First-principles data

We ran PBE on Rb2OsO5 (No. 194) and found that its unit cell volume (Z = 2) is 333.8 Å³. We ran MACE-MPA-0 (machine-learned potential) on Ba2Fe2Rh2As3P (No. 5) and found that its unit cell volume is 414.0 Å³, its number of formula units Z is 2 and its volume per atom is 20.70 Å³. We ran r²SCAN on HfRuAl2 (No. 216) and found that its unit cell volume is 249.3 Å³ and its number of formula units Z is 4. We ran revTPSS on Co3O4 (No. 227) and found that its cell volume is 523.6 Å³ and its number of formula units Z is 8. We ran r²SCAN on CaSc2Se3 (No. 71) and found that its cell volume (12 atoms) is 263.0 Å³. When WAu2 (No. 71) is calculated with PET-OMat-S (machine-learned potential), the conventional cell volume is 101.3 Å³ and the number of atoms in the cell is 6. When ZrS2 (No. 227) is calculated with PET-OMat-S (machine-learned potential), the cell volume (48 atoms) is 1149 Å³ and the volume per atom is 23.93 Å³. We ran PET-OMAD-S (machine-learned potential) on TaNb4N5 (No. 187) and found that its unit-cell volume is 106.6 Å³ and its number of formula units Z is 1.